Calculated properties

When monolayer LaOBr stacked on monolayer BiITe is calculated with r2SCAN+rVV10 with HSE06 band edges, the conduction-band offset (LaOBr minus BiITe) is 2.23 eV.

When GaDy$_{4}$SbS$_{9}$ in Aea2 is calculated with r2SCANh (remark: 4f levels left out), the theoretical band gap is 3.19 eV. When it is measured, the band gap is 2.58 eV (orthorhombic).

We ran r2SCAN with HSE06 band edges on an Ag-site vacancy in silver tantalum oxide Ag$_{2}$Ta$_{4}$O$_{11}$ in R-3c (in equilibrium with the phases into which the crystal would decompose) (remark: further charges may be stable) and found that its charge-state -1 formation energy (E$_{F}$ at the VB maximum) is 2.02 eV.

When the (111) face of Sc$_{2}$IrGa intermetallic in Fm-3m is calculated with DFT (r2SCAN), the E$_{surf}$ is 1.36 J m-2.

We ran hybrid DFT (HSE06) on the complex formed by C substituting for O and an O-site vacancy in α-quartz silica (remark: C_O–v_O(+1) has rearranged away from the named sites; C_O–v_O(0) has rearranged away from the named sites) and found that its donor level (+/0) above E$_{v}$ is 3.73 eV and its donor level (+/0) below E$_{c}$ is 4.06 eV.

We ran r2SCAN+rVV10 with HSE06 band edges on interstitial H in α-BeCl2 in Ibam (remark: further charges may be stable) and found that its transition level (+/-) above E$_{v}$ is 3.69 eV and its transition level (+/-) below E$_{c}$ is 4.16 eV.

We ran r2SCAN+rVV10 on K$_{6}$Cl$_{5}$F in C2/m and found that its formation energy per atom is -2.37 eV atom⁻¹.

When the cesium rubidium potassium iodide CsRbK$_{2}$I$_{4}$ in P2/m is calculated with TPSS, the electron band mass is 0.35 m0.

When Nd$_{2}$Co$_{2}$Al intermetallic in Immm is calculated with DFT (r2SCAN), the B$_{0}$ is 72 GPa.

When the yttrium rhodium tin germanide Y$_{3}$RhSn$_{3}$Ge$_{2}$ in P-62m is calculated with DFT (r2SCAN), the density of states at the Fermi energy is 0.66 per eV per atom.

When the manganese titanium telluride MnTi$_{2}$Te$_{4}$ in C2/m is calculated with DFT (r2SCAN), the total DOS at the Fermi energy calculated with SOC is 0.21 per eV per atom.

When RhPdZn2 in Fm-3m is calculated with DFT (r2SCAN), the wavelength of the dip in reflectivity is 610 nm and the R at the reflectance dip is 52 %.

When MgTiPt intermetallic in P-3m1 is calculated with DFT (r2SCAN), the 11 component of the elastic stiffness tensor in Voigt notation is 227 GPa, the 12 component of the elastic stiffness tensor in Voigt notation is 96.7 GPa, the 13 component of the elastic stiffness tensor in Voigt notation is 70.5 GPa, the 33 component of the elastic stiffness tensor in Voigt notation is 169 GPa, the 44 component of the elastic stiffness tensor in Voigt notation is 34.0 GPa and the 14 component of the elastic stiffness tensor in Voigt notation is -2.1 GPa.

When Mg$_{3}$Ga$_{4}$Al$_{2}$ intermetallic in C2/m is calculated with DFT (r2SCAN), the average Bader volume per Mg atom is 7.8 Å³, the average Bader volume per Ga atom is 31.4 Å³ and the average Bader volume per Al atom is 12.7 Å³.

When LaMg$_{4}$Pt$_{2}$ intermetallic in P4$_{2}$/mnm is calculated with DFT (r2SCAN), the abs. cross section per particle volume (small sphere in water, 400–700 nm) is 23 μm²/μm³ and the abs. cross section per particle volume (small sphere in water, 700–1350 nm) is 4.4 μm²/μm³.

We ran r2SCAN+rVV10 on the mercury tin iodide Hg$_{2}$SnI$_{2}$ in Cmmm and found that its interband contribution to ε$_{2}$ at 3 eV is 7.6 and its interband contribution to ε$_{2}$ at 5 eV is 5.3.

When alpha-bismuth tantalate is calculated with DFT (r2SCAN), the mean net atomic charge of Bi from Bader analysis is 2.00 e, the mean net atomic charge of Ta from Bader analysis is 3.05 e and the mean net atomic charge of O from Bader analysis is -1.26 e.

When the strontium gallium aluminum sulfide SrGaAlS$_{4}$ in P4/nbm (at 600 K) is calculated with DFT (r2SCAN), the 50% quantile of the κ$_{L}$-weighted phonon frequency distribution for a 100 nm grain size is 83 1/cm and the 90% quantile of the κ$_{L}$-weighted phonon frequency distribution for a 100 nm grain size is 209 1/cm.

When the barium hafnium nitride BaHfN$_{2}$ in P4/nmm is calculated with DFT (r2SCAN), the formation energy per atom is -1.65 eV atom⁻¹.

When Al$_{2}$Tl$_{2}$Se$_{3}$S in Pm is calculated with mBEEF, the strong-absorption onset (α = 10 μm⁻¹) is 3.297 eV, the reflectivity R(λ = 589 nm) is 19.43 %, the refractive index at 589 nm is 2.576, the absorption index k at 589 nm is 0.000 and the absorption index k at 193 nm is 1.726.

When InCuIBr$_{3}$ in P1 is calculated with r2SCAN+rVV10 shifted to the HSE06 gap, the theoretical absorption onset relative to the band gap is 0.07 eV, the absorption threshold for vertical transitions at α = 10 μm⁻¹ is 3.23 eV, the direct-transition absorption coefficient α(589 nm) is 0.00 per μm and the ideal solar cell efficiency η (thickness L = 0.5 μm, direct absorption) is 10.1 %.

We ran DFT (r2SCAN) on Er2Si2O7 in C2/m (at 600 K) and found that its third-order force as a percentage of the second-order force for classical thermal displacements is 19, its four-phonon share of heat-carrying phonon scattering in per cent is 20 and its percentage of lattice thermal conductivity from wave-like tunnelling is 11.

We ran DFT (r2SCAN) on Ca$_{2}$AgAl$_{6}$ intermetallic in C2/m and found that its interband contribution to ε$_{2}$ at 0.5 eV is 63, its interband contribution to ε$_{2}$ at 0.75 eV is 49, its interband contribution to ε$_{2}$ at 1 eV is 41, its interband contribution to ε$_{2}$ at 1.25 eV is 37, its interband contribution to ε$_{2}$ at 1.5 eV is 33 and its interband contribution to ε$_{2}$ at 2 eV is 27.

When the barium phosphide BaP$_{3}$ in C2/m (at 300 K) is calculated with r2SCAN+rVV10, the frequency at which the normalised accumulated lattice thermal conductivity reaches 50% is 41 1/cm and the frequency at which the normalised accumulated lattice thermal conductivity reaches 90% is 95 1/cm.